Calculated properties

formula; space group; system; method; result
AgSbF4; I4_1md, no. 109; -; r²SCAN; volume 18.5 Å³ per atom
orthorhombic antimony sulfide; -; Te on the Sb site (Te_Sb), site 4c at 0.03 0.25 0.17; r²SCAN+rVV10 with HSE06 band edges; emission width at 300 K (electron capture at charge 0) 0.39 eV